DFT results

| Compound | Space group | Method | Result |
|---|---|---|---|
| rhombohedral ScSe₃Y | R3 | r²SCAN+rVV10 | one-dimensional rms displacement of Y atoms at 0 K 0.041 Å; one-dimensional rms displacement of Sc atoms at 0 K 0.048 Å; one-dimensional rms displacement of Se atoms at 0 K 0.043 Å |
| orthorhombic MnRu₆V₅ | Cmmm | DFT-r2SCAN | PDOS(EF) of vanadium 3d orbitals per eV per atom of V 1.22; PDOS(EF) of manganese 3d orbitals per eV per atom of Mn 0.20; PDOS(EF) of ruthenium 4d orbitals per eV per atom of Ru 0.46 |